First-principles data

Compound  Theory  Volume of the conventional unit cell (Z = 2) [Å³]
filled skutterudite LaOs4Sb12  DFT-r2SCAN  822.8